First-principles data

| crystal | symmetry | case | theory | result |
|---|---|---|---|---|
| Zn3S2Se | P31m, trigonal | substitutional antimony on the zinc site (next to 4 S), 16.7% Sb substitution | CAM-B3LYP | calculated highest occupied to lowest unoccupied eigenvalue gap 0.000 eV |
| Se | P3121 | Be substituting for Se, 11.1% Be | rev-vdW-DF2 | calculated highest occupied to lowest unoccupied eigenvalue gap 0.000 eV |
| SnSi2Ge3 | P63mc, hexagonal | neutral germanium vacancy (next to 4 Si), periodic cell with 36 atoms | BEEF-vdW | calculated highest occupied to lowest unoccupied eigenvalue gap 0.000 eV |
| VP2O7 | C2/c, monoclinic | - | r2SCANh | calculated highest occupied to lowest unoccupied eigenvalue gap 3.299 eV; maximum atom-resolved spin moment 0.808 μ_B |